Computed values

Calculations on MnPtCu$_2$ (space group I4/mmm) with DFT (PBEsol) yield a wavenumber of the lowest-lying optical phonon at the Brillouin zone centre (negative if imaginary) of 154.2 cm⁻¹. With DFT-LDA, we obtain for Na$_2$LiPb (space group F$\bar{4}$3m) a wavenumber of the lowest-lying optical phonon at the Brillouin zone centre (negative if imaginary) of 107.2 cm⁻¹.